With r2SCAN, we obtain for Na2BaPu2O7 (I4/mmm) a net magnetic moment of 0.00 μB per formula unit.

With r²SCAN+D3, we obtain for Ca(OH)2 (calcium dihydroxide) (P-3m1) a net magnetisation per formula unit of 0.00 μB.